DFT results

| Compound | Symmetry | System | Functional | Defect formation energy [eV] |
|---|---|---|---|---|
| Ba3SiO | Imma, orthorhombic | neutral O monovacancy (V_O), 30-atom cell, from the pure elements | r²SCAN | 6.60 |
| MgCd3Se4 | P-43m | neutral Cd vacancy, Cd-rich | r2SCAN+rVV10 | 4.01 |
| TaNiSi | P-62m, hexagonal | neutral Si monovacancy (V_Si) (next to 3 Ni and 6 Ta), 27-atom cell, from the pure elements | r2SCAN+rVV10 | 3.04 |
| LaAuSb | P63/mmc | neutral Au vacancy, Au-rich | r2SCAN+rVV10 | 0.82 |